Calculations on NiNb2O6 (Cmmm) with SevenNet-0 (machine-learned potential) (remark: not the ground state) yield a unit-cell volume of 427.2 Å³, a number of atoms in the cell of 36 and a volume per atom of 11.87 Å³.
Calculations on Ga3InN (Pm-3m, no. 221) with GGA-PBEsol yield a volume of the conventional unit cell of 83.65 Å³ and a number of atoms in the cell of 5.
Calculations on chalcopyrite zinc germanium diphosphide (I-42d, no. 122) with r²SCAN yield a conventional cell volume (Z = 4) of 318.2 Å³.
With LAK, we obtain for δ-AuSn (P63/mmc, no. 194) a cell volume of 99.64 Å³, a number of atoms in the cell of 4 and a volume per atom of 24.91 Å³.
With r²SCAN, we obtain for PtRhTa (P63/mmc, no. 194) a unit-cell volume (Z = 2) of 94.42 Å³.
Calculations on AuInSn (I4mm, no. 107) with PBE+D3(BJ) yield a unit-cell volume (6 atoms) of 135.1 Å³.
With HISS, we obtain for Pt3W (P63/mmc, no. 194) a volume of the unit cell of 119.7 Å³ and a number of atoms in the cell of 8.
With BLYP, we obtain for AlGa4N5 (R-3m, no. 166) a conventional cell volume (hexagonal axes) of 299.6 Å³ and a number of formula units Z of 3.
Calculations on GdN4Nb2 (Cmcm, no. 63) with r²SCAN yield a conventional cell volume of 332.4 Å³ and a number of formula units Z of 4.
With r²SCAN, we obtain for β-tantalum oxide nitride a volume of the conventional unit cell of 127.9 Å³, a number of formula units Z of 4 and a volume per atom of 10.66 Å³.
Calculations on Sc2S (P63mc) with GGA-PBEsol yield a volume of the conventional unit cell (Z = 2) of 119.8 Å³.
With r2SCAN+D3(BJ), we obtain for Bi4Sb2Se4Te5 (Cm, no. 8) a unit cell volume (30 atoms) of 954.7 Å³.
Calculations on AgBr2CsI (I4/mmm, no. 139) with r²SCAN yield a unit-cell volume of 693.1 Å³ and a number of atoms in the cell of 20.
With PET-OMat-S (machine-learned potential), we obtain for Ag2Al8Ni3Rh3 (P4/mmm, no. 123) a volume of the conventional unit cell (Z = 1) of 219.4 Å³.
With r²SCAN, we obtain for Sr2Pt3CuSn4 (P-4m2) a unit-cell volume of 229.7 Å³ and a number of formula units Z of 1.
Calculations on Nb2SSe7W2 (P3m1, no. 156) with r2SCAN+rVV10 yield a volume of the conventional unit cell of 253.6 Å³, a number of formula units Z of 1 and a volume per atom of 21.13 Å³.
With GGA-PBE, we obtain for ScNi3B (Pm-3m) a volume of the conventional unit cell (5 atoms) of 60.05 Å³.
With r2SCAN+U, we obtain for Cl6InTlU (P-31c, no. 163) a unit cell volume (18 atoms) of 637.9 Å³ and a volume per atom of 35.44 Å³.
Calculations on Co3MgO13P3 (P-1, no. 2) with r2SCAN+U yield a unit cell volume (40 atoms) of 447.2 Å³ and a volume per atom of 11.18 Å³.
Calculations on GeO4Sn (Cmmm, no. 65) with vdW-DF-cx yield a conventional cell volume of 134.5 Å³ and a number of formula units Z of 2.
Calculations on Sc2CrFeO6 (R3) with GGA-PBE yield a unit cell volume (hexagonal axes) of 326.9 Å³ and a number of formula units Z of 3.
Calculations on nickel with GGA-PBEsol yield a unit cell volume of 41.47 Å³ and a number of atoms in the cell of 4.
Calculations on Ge2NpPd2 (I4/mmm, no. 139) with LDA yield a unit-cell volume (Z = 2) of 172.3 Å³.
With r2SCAN+D4, we obtain for tellurium(IV) oxide (P42/mbc, no. 135) a volume of the conventional unit cell (24 atoms) of 387.9 Å³.